{"compound": "Mg5Ni2Ga12", "space_group": "Cmmm", "method": "r2SCAN", "intraband plasma frequency [eV]": 4.25, "vF,rms [×10⁵ m/s]": 6.09, "ρ·λ [×10⁻¹⁶ Ω m²]": 17.6, "ωp,min [eV]": 4.07, "highest plasma frequency ωp in any direction [eV]": 4.53, "ρλ product along the best axis [×10⁻¹⁶ Ω m²]": 16.1}
{"compound": "CaAg2GaF8", "space_group": "#10", "method": "r²SCAN with spin–orbit coupling", "spin-only saturation magnetization μ₀M_s [T]": 0.07}
{"compound": "WTeO6", "space_group": "P6/mmm", "method": "PBEsol", "atomic volume [Å3/atom]": 15}
{"compound": "Sr2AlSbTe5", "space_group": "Cmc21", "method": "r²SCAN+rVV10 and r²SCAN", "elastic constant C44 [GPa]": 14.9, "elastic constant C55 [GPa]": 31.9, "elastic constant C66 [GPa]": 19.2}
{"compound": "SrHg(100)/RuAl(100)", "method": "r²SCAN+rVV10", "work of separation [J m⁻²]": 2.87, "shortest nearest-neighbor distance across the interface [angstrom]": 2.66, "Φ(SrHg) − Φ(RuAl) [eV]": -0.50}
{"compound": "Sr5CaAl2O8F2", "space_group": "#42", "system": "aluminum-site vacancy, at the chemical potential limit most favorable to the defect", "method": "r²SCAN with HSE06 band edges", "defect formation energy of the +3 charge state for EF at the valence band edge [eV]": 1.56, "defect formation energy of the +2 charge state for EF at the valence band edge [eV]": 2.06, "defect formation energy of the +1 charge state for EF at the valence band edge [eV]": 3.16, "defect formation energy of the 0 charge state for EF at the valence band edge [eV]": 4.32, "defect formation energy of the -1 charge state for EF at the valence band edge [eV]": 5.80, "defect formation energy of the -2 charge state for EF at the valence band edge [eV]": 7.74}
{"compound": "Yb2Ge", "space_group": "#62", "method": "HSE06", "calculated minimum vertical gap between the valence and conduction bands [eV]": 0.10, "calculated energy gap including spin-orbit interaction [eV]": 0.00}
{"compound": "Sn3S4", "space_group": "#12", "system": "for T = 300 K", "method": "r²SCAN+rVV10", "lattice thermal conductivity along the a axis [W/m-K]": 1.2, "κL,b [W/m-K]": 2.2, "κL along c [W/m-K]": 0.66}
{"compound": "InBiO3", "space_group": "#148", "method": "HSE06+BSE", "n(589 nm) with excitonic effects": 2.632}
{"compound": "strontium stannate", "space_group": "#167", "method": "WC", "E_f [eV atom⁻¹]": -2.3}
{"compound": "GeSeS", "space_group": "#25", "system": "free carriers (electrons)", "method": "HSE06 with spin–orbit coupling", "Seebeck coefficient (1e+18 cm⁻³ doping, 600 K) [μV/K]": -476, "Seebeck coefficient (1e+19 cm⁻³ doping, 600 K) [μV/K]": -286, "Seebeck coefficient (1e+20 cm⁻³ doping, 600 K) [μV/K]": -143, "Seebeck coefficient (1e+21 cm⁻³ doping, 600 K) [μV/K]": -60}
{"compound": "HgNp(SO4)2", "space_group": "#164", "method": "r²SCAN+rVV10 shifted to the HSE06 gap", "calculated optical absorption onset relative to Eg [eV]": 0.04, "E_onset (direct absorption, α = 10/μm) [eV]": 2.17, "photovoltaic efficiency limit of a 0.5 μm film from direct optical transitions [%]": 27.8}